{"formula": "zinc-blende InP", "sg": "F-43m", "case": "+2% biaxial strain in the (111) plane, other dimensions held", "xc": "LDA", "energy relative to the unstrained cell [meV/atom]": 10.20, "mean in-plane stress, positive in tension [GPa]": 3.132}
{"formula": "2H-SiC", "case": "+1.12% shear strain between [0001] and [1-100]", "xc": "EDIP (force field)", "energy relative to the unstrained cell [meV/atom]": 0.578, "shear stress [GPa]": 1.591}
{"formula": "wurtzite BP", "case": "+2% biaxial strain in the (0001) plane, other dimensions held", "xc": "PET-OMAD-S (machine-learned potential)", "energy relative to the unstrained cell [meV/atom]": 12.06, "mean in-plane stress, positive in tension [GPa]": 8.007}
{"formula": "BaCu₂Se₂", "sg": "#139", "case": "-1.5% biaxial strain in the (001) plane, other dimensions held", "xc": "PBE", "energy relative to the unstrained cell [meV/atom]": 4.271, "mean in-plane stress, positive in tension [GPa]": -2.059}
{"formula": "MgO", "sg": "Fm-3m", "case": "+2.4% biaxial strain in the (001) plane, other dimensions held", "xc": "PBEsol", "energy relative to the unstrained cell [meV/atom]": 11.71, "mean in-plane stress, positive in tension [GPa]": 7.867}
{"formula": "YSeH", "sg": "#187", "case": "+0.8% uniaxial strain along [11-20]", "xc": "r2SCAN", "energy relative to the unstrained cell [meV/atom]": 0.498, "uniaxial stress, positive in tension [GPa]": 1.264}
{"formula": "B2 CoAl", "sg": "#221", "case": "+2.25% uniaxial strain along [110], other dimensions held", "xc": "EAM (force field)", "energy relative to the unstrained cell [meV/atom]": 5.316, "uniaxial stress, positive in tension [GPa]": 6.842}
{"formula": "rock-salt TiC", "sg": "Fm-3m", "case": "+1.6% biaxial strain in the (110) plane, other dimensions held", "xc": "GFN1-xTB (tight binding)", "energy relative to the unstrained cell [meV/atom]": 9.824, "mean in-plane stress, positive in tension [GPa]": 9.370}